Simulation summary

Task: estimate the r²SCAN+rVV10 result for Ge0.4As0.21Te0.39 glass (remark: a learned potential made the glass).
Answer: vibrational entropy at 300 K 5.15 k_B per atom and ZPE 23.6 meV per atom

Q: What does r²SCAN give for BaLaPd4 (F-43m)?
A: The E_hull is 63 meV per atom, the cohesive energy is 4.42 eV/atom, the total DOS at the Fermi energy is 0.63 per eV per atom, the γ_band is 8.88 mJ/(mol K²) and the volumetric mass density is 9.43 g cm⁻³.

Task: estimate the r²SCAN result for W2CoIr (P4/mmm).
Answer: E_hull 100 meV per atom, cohesive energy 7.00 eV/atom, total DOS at the Fermi energy 0.42 per eV per atom, γ_band 3.92 mJ/(mol K²), volumetric mass density 18.28 g cm⁻³ and E_form (SOC) -0.046 eV/atom

Q: What does PET-OMAD-S (machine-learned potential) give for Ta3Ir (Pm-3n)?
A: The softest optical mode frequency at q = 0 (negative if unstable) is 102.1 cm-1, the direction-averaged CLTE at 300 K is 5.668 ×10⁻⁶ K⁻¹, the macroscopic Grüneisen parameter at 300 K is 1.683, the heat capacity C_p at 300 K is 97.16 J/(mol K) and the S at 298.15 K is 151.48 J/(mol K).

Task: estimate the PBEsol+DMFT result for the (010) face of Sr2Ni2Sn2N (C2/m) (4.2 Å thin film).
Answer: Sommerfeld coefficient γ 18.641 mJ/(mol K²)

Q: What does r²SCAN give for Cu2Ga2TeSe3 (C2)?
A: The macroscopic Grüneisen parameter at 300 K is 1.075, the heat capacity C_p at 300 K is 191.60 J/(mol K) and the S at 298.15 K is 297.92 J/(mol K).

Task: estimate the PBEsol+DMFT result for HfV2As (Cmcm).
Answer: Sommerfeld coefficient γ 6.836 mJ/(mol K²)

Q: What does r²SCAN give for TiAu8Zn2 (C2/m)?
A: The E_hull is 31 meV per atom, the cohesive energy is 3.39 eV/atom, the total DOS at the Fermi energy is 0.39 per eV per atom, the γ_band is 10.0 mJ/(mol K²), the volumetric mass density is 15.86 g cm⁻³ and the E_form (SOC) is -0.228 eV/atom.

Task: estimate the PBEsol+DMFT result for RhPt4 (R-3m).
Answer: Sommerfeld coefficient γ 25.805 mJ/(mol K²)

Task: estimate the r²SCAN result for VMn5Ga2 (I4/mmm).
Answer: E_hull 52 meV per atom, cohesive energy 3.50 eV/atom, total DOS at the Fermi energy 0.48 per eV per atom, γ_band 9.12 mJ/(mol K²) and volumetric mass density 6.74 g cm⁻³

Task: estimate the r²SCAN result for SrIrGe (P213).
Answer: E_hull 23 meV per atom, cohesive energy 4.92 eV/atom, total DOS at the Fermi energy 0.71 per eV per atom, γ_band 4.98 mJ/(mol K²), volumetric mass density 8.14 g cm⁻³ and E_form (SOC) -0.633 eV/atom

Task: estimate the PBEsol+DMFT result for La2YNi2B2N3 (I4/mmm).
Answer: Sommerfeld coefficient γ 9.50 mJ/(mol K²)

Q: What does r²SCAN give for CaRhIn (P-62m)?
A: The E_hull is 27 meV per atom, the cohesive energy is 3.89 eV/atom, the total DOS at the Fermi energy is 0.45 per eV per atom, the γ_band is 3.18 mJ/(mol K²) and the volumetric mass density is 6.62 g cm⁻³.

Task: estimate the r²SCAN+rVV10 result for BaAg2GeSe4 (I222).
Answer: constant-volume heat capacity (Cv, 50 K) 98.4 J/(mol K), constant-volume heat capacity (Cv, 100 K) 151.2 J/(mol K), constant-volume heat capacity (Cv, 200 K) 183.2 J/(mol K), constant-volume heat capacity (Cv, 298 K) 192.0 J/(mol K), constant-volume heat capacity (Cv, 600 K) 197.6 J/(mol K) and constant-volume heat capacity (Cv, 1000 K) 199.2 J/(mol K)

As measured, CaZrO3 (Pnma) has a heat capacity of 23.88 cal/(mol K) (298 K).
Task: estimate the r²SCAN, quasi-harmonic to first order, at constant pressure, with the electrons' part, if any result for orthorhombic CaZrO3 (Pnma).
Answer: heat capacity at constant pressure at 300 K (r2SCAN) 102.0 J/(mol K)

Q: What does self-consistent phonons (a learned potential corrected by r²SCAN, on DFT's structure as the potential relaxed it when warm) give for Y3InO (Pm-3m) (temperature: 300)?
A: The SCPH phonon entropy S_ph(300 K) from an ML potential with an r²SCAN correction is 171.5 J/(mol K), the minimum T with no imaginary phonon modes (SCPH + r²SCAN-corrected MLIP) is 0.0 K and the anharmonicity measure σ^A at 300 K without zero-point motion (SCPH, r2SCAN-corrected potential) is 0.16.

Q: What does r²SCAN give for Sc4RhSb (P21/m)?
A: The E_hull is 94 meV per atom, the cohesive energy is 4.74 eV/atom, the total DOS at the Fermi energy is 0.73 per eV per atom, the γ_band is 10.26 mJ/(mol K²), the volumetric mass density is 5.23 g cm⁻³ and the E_form (SOC) is -0.722 eV/atom.

Q: What does r²SCAN give for LaY3B24 (Pmmm)?
A: The E_hull is 11 meV per atom, the cohesive energy is 6.39 eV/atom, the total DOS at the Fermi energy is 0.12 per eV per atom, the γ_band is 7.8 mJ/(mol K²) and the volumetric mass density is 3.99 g cm⁻³.

Q: What does r²SCAN, harmonic give for ScNbN2 (P63/mmc)?
A: The r2SCAN ratio of the top to the bottom of the first phonon gap (1 if gapless) is 1.21, the zero-point energy (ZPE) calculated with r2SCAN is 77.0 meV per atom and the harmonic vibrational entropy at 298 K from r2SCAN is 56.0 J/(mol K).

Q: What does r²SCAN give for Mg12Pd5Ga2 (C2/m)?
A: The E_hull is 61 meV per atom, the cohesive energy is 2.88 eV/atom, the total DOS at the Fermi energy is 0.32 per eV per atom, the γ_band is 14.2 mJ/(mol K²) and the volumetric mass density is 4.51 g cm⁻³.

Q: What does r²SCAN give for MgRuIr6 (P4/mmm)?
A: The E_hull is 27 meV per atom, the cohesive energy is 6.48 eV/atom, the total DOS at the Fermi energy is 0.68 per eV per atom, the γ_band is 12.88 mJ/(mol K²), the volumetric mass density is 18.65 g cm⁻³ and the E_form (SOC) is -0.138 eV/atom.

Task: estimate the r²SCAN result for η-Zr4Ru2N.
Answer: E_hull 64 meV per atom, cohesive energy 6.67 eV/atom, total DOS at the Fermi energy 0.36 per eV per atom, γ_band 6.02 mJ/(mol K²) and volumetric mass density 8.17 g cm⁻³

Q: What does PBEsol+DMFT give for CoAu4Ni2Cu (P4mm)?
A: The Sommerfeld coefficient γ is 38.496 mJ/(mol K²).

Task: estimate the r²SCAN result for CdZnO2 (Pna2_1).
Answer: vibrational entropy at 50 K 12.8 J/(mol K), vibrational entropy at 100 K 34.4 J/(mol K), vibrational entropy at 200 K 72.4 J/(mol K), vibrational entropy at 298 K 102.8 J/(mol K), vibrational entropy at 600 K 165.6 J/(mol K) and vibrational entropy at 1000 K 214.8 J/(mol K)